First-principles data

PBE gives W2Rh3Co3 (Amm2, orthorhombic) (remark: other calculations of this phase find no net moment) a net moment of 1.59 μB/formula unit. r2SCAN predicts that MoZn3 (Pm-3m) has a net moment of 0.00 μB/formula unit. PBE predicts that LaMgIO6 (P-31c, trigonal) has a net moment of 0.00 μB/formula unit. r2SCAN gives Ba6N3Te (P63/m, hexagonal) a net moment of 0.00 μB/formula unit.